## B2 MgAg [Pm-3m], at 10 GPa
DFT-PBEsol results
mean linear thermal expansion coefficient at 300 K: 12.31 10⁻⁶/K
mean Grüneisen parameter at 300 K: 1.779
heat capacity at constant pressure at 300 K: 47.46 J/(mol K)
entropy at 298.15 K: 66.36 J/(mol K)
measured: MgAg (Pm-3m) at ambient pressure: heat capacity 48.8 J/(mol K) (290 to 373 K, mean over 17-100 C); MgAg (Pm-3m) at ambient pressure: linear thermal expansion coefficient 21 10⁻⁶/K (293 K)

## rock salt NbC
PET-OMAD-S (machine-learned potential) results
mean linear thermal expansion coefficient at 300 K: 8.584 10⁻⁶/K
mean Grüneisen parameter at 300 K: 2.397
heat capacity at constant pressure at 300 K: 38.46 J/(mol K)
entropy at 298.15 K: 40.48 J/(mol K)
measured: linear thermal expansion coefficient 6.5 10⁻⁶/K (298 K), heat capacity 36.8 J/(mol K) (298 K), standard entropy 35.4 J/(mol K) (298 K)

## tetragonal Hf2Ni2SnGe [P-4m2, tetragonal]
PET-OMAD-S (machine-learned potential) results
mean linear thermal expansion coefficient at 300 K: 8.420 10⁻⁶/K
mean Grüneisen parameter at 300 K: 1.546
heat capacity at constant pressure at 300 K: 142.68 J/(mol K)
entropy at 298.15 K: 196.50 J/(mol K)

## halite (NaCl)
DFT (LDA) results
mean linear thermal expansion coefficient at 300 K: 32.11 10⁻⁶/K
mean Grüneisen parameter at 300 K: 1.614
heat capacity at constant pressure at 300 K: 49.64 J/(mol K)
entropy at 298.15 K: 67.96 J/(mol K)
measured: linear thermal expansion coefficient 40.39 10⁻⁶/K (313 K), Grüneisen parameter 1.63 (derived from expansion, compressibility and heat capacity), heat capacity 50.5 J/(mol K) (298 K), standard entropy 72.02 J/(mol K) (halite, 298.15 K)

## rock salt LiBr
PET-OMAD-S (machine-learned potential) results
mean linear thermal expansion coefficient at 300 K: 38.37 10⁻⁶/K
mean Grüneisen parameter at 300 K: 1.734
heat capacity at constant pressure at 300 K: 49.94 J/(mol K)
entropy at 298.15 K: 72.44 J/(mol K)
measured: linear thermal expansion coefficient 48.9 10⁻⁶/K (NaCl structure, 300 K, dilatometer), Grüneisen parameter 1.88 (NaCl structure, 298 K, thermodynamic), heat capacity 11.69 cal/(mol K) (298 K), standard entropy 74.3 J/(mol K) (298 K)

## rhombohedral CaPrCo2O6 [R32, rhombohedral]
PBEsol, harmonic, at constant volume results
harmonic heat capacity at 298 K by PBEsol: 204 J/(mol K)

## orthorhombic LuNiGa4 [Cmcm, orthorhombic], element: Ni
r2SCAN, harmonic, at constant volume results
harmonic heat capacity at 298 K by r2SCAN: 142.8 J/(mol K)

## rhombohedral La7Mo7O30 [R-3, rhombohedral]
harmonic phonons (r2SCAN+U, with PBEsol+U's Born charges) results
vibrational entropy at 298 K by r2SCAN+U: 928 J/(mol K)
lowest phonon among the waves that double the cell (negative if imaginary) by r2SCAN+U: 43 cm⁻¹
ratio of the lowest phonon gap's upper edge to its lower (1 if there is no gap) by r2SCAN+U: 1.04
highest phonon at Γ without the LO shift by r2SCAN+U: 877 cm⁻¹
most imaginary phonon (negative, or 0 if there is none) by r2SCAN+U: 0 cm⁻¹
lowest optical phonon at Γ (negative if imaginary) by r2SCAN+U: 63 cm⁻¹

## orthorhombic BaInS2Cl [Pmc2_1, orthorhombic]
PBEsol, harmonic, at constant volume results
harmonic heat capacity at 298 K by PBEsol: 117.5 J/(mol K)

## trigonal ScGaAlN3 [P3m1, trigonal]
DFT-PBEsol results
heat capacity at constant pressure at 300 K: 113.46 J/(mol K)
entropy at 298.15 K: 94.62 J/(mol K)
long-wavelength refractive index (mean over directions): 2.829

## rhombohedral Ga2NP [R3m, rhombohedral]
DFT-PBEsol results
lowest optical phonon at the zone centre (negative if imaginary): 95.31 cm⁻¹
mean linear thermal expansion coefficient at 300 K: 6.343 10⁻⁶/K
thermal expansion coefficient across the c axis at 300 K: 7.558 10⁻⁶/K
thermal expansion coefficient along the c axis at 300 K: 3.912 10⁻⁶/K
mean Grüneisen parameter at 300 K: 0.956
heat capacity at constant pressure at 300 K: 83.08 J/(mol K)

## tetragonal ordered Rb0.5K0.5F [P4/mmm, tetragonal]
PET-OMAD-S (machine-learned potential) results
mean linear thermal expansion coefficient at 300 K: 43.44 10⁻⁶/K
mean Grüneisen parameter at 300 K: 1.959
heat capacity at constant pressure at 300 K: 51.50 J/(mol K)
entropy at 298.15 K: 76.44 J/(mol K)